Calculated properties

PET-OMat-S (machine-learned potential) predicts that SnGe (space group C2/m) (at 8 GPa) (remark: without LO-TO splitting) has an ω_max(Γ) of 299 cm-1. r2SCAN meta-GGA predicts that the calcium neodymium copper oxide Ca₂Nd₂Cu₃O₈ (space group I4/mmm, No. 139) has a crystallographic density D_x of 6.24 g/cm3 and a formation energy ΔE_cp relative to the most competing phases of 21 meV per atom. r2SCAN meta-GGA predicts that Lu(IO₃)F₂ (space group C2, No. 5) has a minimum iodine–oxygen bond distance d_min of 1.81 angstrom and a minimum lutetium–fluorine bond distance d_min of 2.21 angstrom. r2SCAN+rVV10 gives KCrP₂Se₅S₂ (space group C2, No. 5) a heat of formation of -0.57 eV atom⁻¹. r2SCAN meta-GGA gives the yttrium zinc germanide YZn₄Ge₂ (space group Pbam, No. 55) a crystallographic density D_x of 6.47 g/cm3, a formation energy ΔE_cp relative to the most competing phases of 157 meV per atom, an E_coh of 2.74 eV atom⁻¹ and a DOS(E_F) of 0.22 per eV per atom. r2SCAN meta-GGA gives the Rh-Pt compound RhPt₂ (space group Immm, No. 71) an EFG tensor eigenvalue V_zz for Rh of 0.86 ×10²¹ V/m² and a η of the EFG at Rh of 0.76. HSE06 hybrid DFT gives CaPo (space group P6₃/mmc, No. 194) a calculated band gap of 2.13 eV. r2SCAN meta-GGA predicts that the barium strontium calcium sulfide Ba₂SrCaS₄ (space group P2/m, No. 10) has an atomic volume of 29.1 Å^3/atom. r2SCAN meta-GGA gives the Mg-Ag-Sn compound MgAg₃Sn (space group Cmcm, No. 63) a calculated band gap of 0.00 eV. r2SCANh predicts that the mercury titanium molybdenum oxide HgTiMoO₆ (space group Pbcn, No. 60) has a calculated band gap of 2.94 eV. r2SCAN meta-GGA predicts that Co3Ni6Pt (space group P21/m) has an atomic volume of 11.2 Å^3/atom. HSE06 hybrid DFT gives KNiVO4·H2O (space group Pmn21) a calculated minimum direct band gap of 4.69 eV. r2SCAN meta-GGA gives the barium strontium zinc nitride BaSrZnN₂ (space group I4mm, No. 107) a Ba RMS displacement per axis at 0 K of 0.038 angstrom, a Sr RMS displacement per axis at 0 K of 0.045 angstrom, a Zn RMS displacement per axis at 0 K of 0.045 angstrom and a N RMS displacement per axis at 0 K of 0.069 angstrom. r2SCAN+rVV10 predicts that Tl4OBr2 (space group P21/m) has an average volume of thallium atoms by Bader partitioning of 30.4 Å³, an average volume of oxygen atoms by Bader partitioning of 15.0 Å³ and an average volume of bromine atoms by Bader partitioning of 35.1 Å³. r2SCAN+rVV10 predicts that a (3-1-21)-oriented surface of potassium strontium bismuth telluride KSr₇Bi₃Te₃ (space group R3, No. 146) has a surface energy of 0.63 J/m^2. r2SCAN + spin-orbit coupling gives C12H24N2O2 (space group P21/c) a valence-band spin splitting of 0.00 meV, an α (VB spin splitting) of 0.00 eV Å, a spin-orbit-induced spin splitting in the conduction band of 0.00 meV and a CB spin-splitting coefficient α of 0.00 eV Å. r2SCAN+rVV10 shifted to the HSE06 gap predicts that Ba2NCl (space group R3m) has a refractive index for 589 nm light polarised normal to the c axis of 2.40 and a refractive index n_c at 589 nm of 2.37. r2SCAN meta-GGA predicts that Cs2ZrF6 (space group P-3m1) has a phonon contribution to the Helmholtz free energy (T = 50 K) of 37 meV per atom, a phonon contribution to the Helmholtz free energy (T = 100 K) of 31 meV per atom, a phonon contribution to the Helmholtz free energy (T = 200 K) of 9 meV per atom, a phonon contribution to the Helmholtz free energy (T = 298 K) of -23 meV per atom, a phonon contribution to the Helmholtz free energy (T = 600 K) of -162 meV per atom and a phonon contribution to the Helmholtz free energy (T = 1000 K) of -405 meV per atom. r2SCAN0 predicts that Laves phase CsBi₂ (space group Fd-3m, No. 227) has an atomic volume of 38.5 Å^3/atom. r2SCAN+rVV10 gives Sb₂Se (space group P-3m1, No. 164) a mean vibrational wavenumber of the Sb sublattice of 101 cm-1 and a mean vibrational wavenumber of the Se sublattice of 106 cm-1. r2SCAN meta-GGA predicts that Pr7Co6Al7 (space group P4/mbm) has an intraband plasma frequency of 1.05 eV, an rms electron group velocity at E_F of 1.34 ×10⁵ m/s, a figure of merit ρ_0λ of 65.2 ×10⁻¹⁶ Ω m², a minimum unscreened plasma frequency of 1.03 eV, a largest intraband plasma frequency of 1.09 eV and a product of resistivity and electron mean free path along the most favourable axis of 62.6 ×10⁻¹⁶ Ω m². r2SCAN+rVV10 gives CsCrP₂O₂Se₄S (space group C2, No. 5) a Cr quadrupolar coupling constant C_Q (absolute value) of 14.4 MHz, a highest NQR transition frequency for Cr of 7.54 MHz, an EFG tensor eigenvalue V_zz for P of -3.81 ×10²¹ V/m², a η of the EFG at P of 0.38, an EFG tensor eigenvalue V_zz for O of 8.42 ×10²¹ V/m² and a η of the EFG at O of 0.16. r2SCAN + spin-orbit coupling predicts that Lu₂GeO₅ (space group P2₁/c, No. 14) has a valence-band spin splitting of 0.00 meV, an α (VB spin splitting) of 0.00 eV Å, a spin-orbit-induced spin splitting in the conduction band of 0.00 meV and a CB spin-splitting coefficient α of 0.00 eV Å. GGA-PBEsol predicts that the strontium calcium arsenide SrCa₂As₂ (space group P-3m1, No. 164) has a wavenumber of the lowest-lying optical phonon at the Brillouin zone centre (negative if imaginary) of 96.76 cm-1, a mean clamped-ion dielectric constant of 7.498, a n_∞ (orientational average) of 2.738 and a refractive index difference n_e − n_o of 0.109. r2SCAN meta-GGA gives Hg2Te2O7 (space group C2/c) a 5d orbital population per Hg atom (occupied states) of 9.8, a normalized first moment of the occupied Hg 5d projected density of states about the VBM of -4.92 eV, a 5s orbital population per Te atom (occupied states) of 1.1, a normalized first moment of the occupied Te 5s projected density of states about the VBM of -8.85 eV, a 5p orbital population per Te atom (occupied states) of 1.5 and a normalized first moment of the occupied Te 5p projected density of states about the VBM of -5.02 eV. HSE06 + spin-orbit coupling gives holes in the valence band of calcium scandium telluride CaSc₂Te₄ (space group P2/m, No. 10) a Seebeck coefficient at 300 K and a carrier concentration of 1e+18 cm⁻³ of 334 μV/K, a Seebeck coefficient at 300 K and a carrier concentration of 1e+19 cm⁻³ of 155 μV/K and a Seebeck coefficient at 300 K and a carrier concentration of 1e+20 cm⁻³ of 56 μV/K. r2SCAN meta-GGA gives HfSiO₄ (space group I4₁/amd, No. 141) (under an applied pressure of 10 GPa) a calculated smallest direct gap of 6.667 eV. r2SCAN+rVV10 gives ScSbTe₃ (space group Pnma, No. 62) (at a temperature of 600 K) a lattice thermal conductivity along the b axis of 1.0 W m-1 K-1. optPBE-vdW predicts that the cobalt silicide CoSi₄ (space group P3₁21, No. 152) has an average DOS within approximately ±0.4 eV of the Fermi level of 0.228 states/eV per atom. DFT-LDA gives the titanium silver selenide TiAg₃Se₄ (space group P-43m, No. 215) (remark: doubtful: it includes the strain energy of another functional's geometry) a heat of formation of -0.34 eV atom⁻¹. r2SCAN+rVV10 predicts that Rb2Ce2PuS6 (space group C2/m) has a 5f orbital population per Pu atom (occupied states) of 5.2, a mean energy of the filled plutonium 5f states measured from the Fermi level of -0.76 eV, a 3p orbital population per S atom (occupied states) of 4.7 and a mean energy of the filled sulfur 3p states measured from the Fermi level of -2.50 eV. r2SCAN+U shifted to the HSE06 gap gives Li₂NiMn(PO₄)₂ (space group P2₁/m, No. 11) a RI (long-wavelength limit) of 1.69, an electronic contribution to the dielectric constant of 2.86, an index of refraction n for 589 nm light of 1.71, a long-wavelength birefringence of 0.014, a birefringence at 589 nm of 0.013 and an Abbe's number of 58.